Calculated properties

We ran r²SCAN on H₆Mg₂Ru in I4/m and found that its unit cell volume is 145.1 Å³ and its number of formula units Z is 2.
We ran r²SCAN+rVV10 on C₁₀H₁₆CdN₂O₄S₄ in P1̄ and found that its unit cell volume is 392.2 Å³ and its number of atoms in the cell is 37.
When Mg₇Zn in P6̄m2 is calculated with r²SCAN, the unit cell volume is 169.5 Å³ and the number of formula units Z is 1.
We ran r²SCAN on BeMg₂Se₄Zn in I4̄ and found that its unit cell volume is 365.9 Å³ and its number of atoms in the cell is 16.
We ran PBE+D3(BJ) on wurtzite GaAs in P63mc and found that its unit cell volume (4 atoms) is 91.51 Å³ and its volume per atom is 22.88 Å³.
We ran r²SCAN on Ca₃GeHf₂ in Pm and found that its unit cell volume (Z = 12) is 2163 Å³.
We ran HSE06 on ε-Ti2N in P42/mnm and found that its unit cell volume is 72.40 Å³ and its number of atoms in the cell is 6.
We ran HSE06 on HfNbPd in P4/nmm and found that its unit cell volume is 108.9 Å³ and its number of atoms in the cell is 6.
When Br₆CaCsPm in P3̄1c is calculated with r²SCAN+rVV10, the unit cell volume is 730.6 Å³, the number of atoms in the cell is 18 and the volume per atom is 40.59 Å³.
We ran SevenNet-l3i5 (machine-learned potential) on MgZr₃ in Pmmn and found that its unit cell volume is 180.8 Å³, its number of atoms in the cell is 8 and its volume per atom is 22.60 Å³.
When Fe₄MnPt₅ in P2/m is calculated with MACE-MPA-0 (machine-learned potential) (remark: not the ground state), the unit cell volume (10 atoms) is 142.3 Å³ and the volume per atom is 14.23 Å³.
We ran AM05 on FLuSe in P6₃/mmc and found that its unit cell volume is 103.0 Å³ and its number of atoms in the cell is 6.
We ran r²SCAN+SOC on AgCdY₁₀ in I4/mmm and found that its unit cell volume is 736.2 Å³ and its number of formula units Z is 2.
When C₂TaV₃Zn₂ in P3m1 is calculated with MACE-MPA-0 (machine-learned potential), the unit cell volume is 103.0 Å³ and the number of atoms in the cell is 8.
We ran PBE on GaAlN2 in P3m1 and found that its unit cell volume (4 atoms) is 44.80 Å³ and its volume per atom is 11.20 Å³.
We ran PBEsol on GeSiW in I4mm and found that its unit cell volume is 85.01 Å³, its number of formula units Z is 2 and its volume per atom is 14.17 Å³.